Within PET-OMat-S (machine-learned potential), S$_4$SeSr$_6$Te (C2, #5) is found to have a unit cell volume of 722.1 Å³ and a number of formula units Z of 2. β-cristobalite O$_2$Si (I$\bar{4}$2d, #122) was studied in MACE-MPA-0 (machine-learned potential), where its conventional cell volume equals 189.6 Å³ and its number of formula units Z equals 4. Within PBEsol, AgAu$_2$Ba$_4$CuO$_8$ (I4/mmm, #139) is found to have a volume of the unit cell (Z = 2) of 549.4 Å³ and a volume per atom of 17.17 Å³. Cl$_2$ILi$_2$Tl (I$\bar{4}$2m, #121) was studied in LDA, where its conventional cell volume (24 atoms) equals 596.4 Å³. Ba2Ru2RhAuB4 (C222) was studied in PBEsol, where its unit cell volume equals 347.2 Å³ and its number of atoms in the cell equals 20. Within r²SCAN+U, PbFeF6 (R-3) is found to have a unit cell volume (hexagonal axes, Z = 3) of 363.1 Å³. GdO$_4$Pa (R$\bar{3}$m, #166) was studied in PBE, where its volume of the unit cell (hexagonal axes) equals 242.1 Å³, its number of formula units Z equals 3 and its volume per atom equals 13.45 Å³. Within r2SCAN, Fe$_5$Ta (F$\bar{4}$3m, #216) is found to have a cell volume V of 306.5 Å³ and a number of formula units Z of 4. BiLiO$_3$ (R$\bar{3}$c, #167) was studied in LDA, where its unit cell volume (hexagonal axes) equals 356.9 Å³ and its number of formula units Z equals 6. La$_2$MgO$_4$ (I4/mmm, #139) was studied in r2SCAN, where its unit cell volume equals 191.1 Å³ and its number of formula units Z equals 2. Within PBEsol, Rb3NaI4 (Cmmm) is found to have a unit cell volume of 712.9 Å³ and a number of formula units Z of 2. Ge$_7$O$_{16}$Ti (P2/m, #10) was studied in r2SCAN, where its volume of the unit cell (24 atoms) equals 226.8 Å³ and its volume per atom equals 9.450 Å³. Within r2SCAN, CaSiH (Cmcm) is found to have a cell volume (12 atoms) of 202.3 Å³. AlCu$_2$S$_2$Se (Cc, #9) was studied in r2SCAN, where its cell volume (Z = 4) equals 457.7 Å³ and its volume per atom equals 19.07 Å³. Within HSE06, Bi2SnTe4 (R-3m) is found to have a unit cell volume (hexagonal axes) of 722.0 Å³ and a number of formula units Z of 3. LaVAl2 (Cmcm) was studied in r2SCAN, where its conventional cell volume (16 atoms) equals 352.6 Å³ and its volume per atom equals 22.04 Å³. F$_7$K$_2$Re (C2/c, #15) was studied in r2SCAN, where its unit cell volume (40 atoms) equals 613.2 Å³. Within r2SCAN, maucherite (As$_8$Ni$_{11}$) is found to have a unit cell volume (76 atoms) of 1014 Å³. CoCu$_2$O$_6$Se (C2/c, #15) was studied in r²SCAN+U, where its unit cell volume equals 417.2 Å³, its number of atoms in the cell equals 40 and its volume per atom equals 10.43 Å³. Within TM, As$_2$BeK$_2$Rb$_2$ (R$\bar{3}$m, #166) is found to have a unit cell volume (hexagonal axes) of 745.5 Å³ and a number of atoms in the cell of 21. Within r2SCAN, Al$_3$Au$_4$InY$_2$ (P$\bar{4}$m2, #115) is found to have a unit cell volume (10 atoms) of 203.0 Å³. AuCRhSr$_2$ (P4/mmm, #123) was studied in r2SCAN, where its conventional cell volume (Z = 1) equals 115.2 Å³. Mg3NiO4 (R-3m) was studied in r²SCAN+U+rVV10, where its unit cell volume (hexagonal axes, 24 atoms) equals 220.6 Å³ and its volume per atom equals 9.190 Å³. Be$_2$Cd$_6$Se$_5$Te$_3$ (P3m1, #156) was studied in PBEsol, where its volume of the conventional unit cell equals 437.6 Å³ and its number of atoms in the cell equals 16.